DFT results

- AgHg2La8 (C2/m, #12): PET-MAD-S 1.6 (machine-learned potential) (remark: doubtful: it relaxed to a cell whose proportions differ from the given one's by over 8%) volume of the conventional unit cell (Z = 2) 702.6 Å³, volume per atom 31.93 Å³
- Al3CuRh2 (P3m1, #156): PET-MAD-S 1.6 (machine-learned potential) unit cell volume (6 atoms) 83.94 Å³, volume per atom 13.99 Å³
- Pb2Pd2Ba (I4/mmm, #139): DFT-r2SCAN unit cell volume 271.8 Å³, number of atoms in the cell 10
- CrTiC2 (R-3m, #166): DFT-PBE unit cell volume (hexagonal axes, 12 atoms) 110.5 Å³, volume per atom 9.212 Å³
- ScP (F-43m): DFT-r2SCAN volume of the unit cell (8 atoms) 207.8 Å³
- Cs2Te5 (C2/m, #12): vdW-DF3-opt2 unit-cell volume (14 atoms) 570.6 Å³, volume per atom 40.75 Å³
- AlGa2P3 (C2221, #20): DFT-PBEsol volume of the unit cell 485.7 Å³, number of atoms in the cell 24, volume per atom 20.24 Å³
- TaTiS (P4/nmm, #129): rVV10 unit-cell volume 104.2 Å³, number of formula units Z 2
- LaRh2Zn3 (P6/mmm): HSEsol volume of the conventional unit cell (Z = 1) 102.8 Å³
- AcAlS3 (Pnma): DFT-r2SCAN conventional cell volume (20 atoms) 426.6 Å³, volume per atom 21.33 Å³
- RhCu (P4/mmm, #123): DFT-PBEsol cell volume 25.23 Å³, number of formula units Z 1
- Ag3PuBr7 (Cm): r2SCAN+U conventional cell volume (22 atoms) 761.9 Å³
- HgPbSSe (P4/mmm, #123): DFT-PBEsol volume of the unit cell (Z = 1) 96.95 Å³
- Ba2PCl (R-3m, #166): r2SCAN+rVV10 conventional cell volume (hexagonal axes, Z = 3) 417.5 Å³
- Al3Cu (P-3m1, #164): EAM (force field) conventional cell volume (4 atoms) 62.59 Å³, volume per atom 15.65 Å³
- Mg2Ni5CoC2 (I4/mmm, #139): SevenNet-0 (machine-learned potential) cell volume V 221.2 Å³, number of atoms in the cell 20
- GaIn2B3N3P3 (P31m, #157): DFT-PBE cell volume V 160.6 Å³, number of atoms in the cell 12
- Cd2Mg2STe3 (Cm, #8): DFT-PBEsol cell volume (16 atoms) 494.2 Å³
- PtLaPO (P4/nmm, #129): DFT-r2SCAN conventional cell volume (Z = 2) 144.6 Å³
- orthorhombic trizirconium tetranitride: DFT-r2SCAN unit cell volume (28 atoms) 347.8 Å³, volume per atom 12.42 Å³
- alpha-aluminum(III) oxide: RPBE unit cell volume (hexagonal axes, 30 atoms) 268.5 Å³
- Nb2TaC3 (P-3m1, #164): DFT-PBEsol cell volume V 65.95 Å³, number of formula units Z 1
- In2Ni12VNb (I4/mmm, #139): DFT-r2SCAN unit cell volume (Z = 2) 384.9 Å³
- HgCd3S3Se (R3m, #160): MS-B86bl unit-cell volume (hexagonal axes) 647.9 Å³, number of formula units Z 3